Calculated properties

crystal	symmetry	theory	orbital moments (spins along a, Sb) [μB]
cubic Fe$_3$Sb	Fm$\bar{3}$m	r2SCAN with spin–orbit coupling	0.004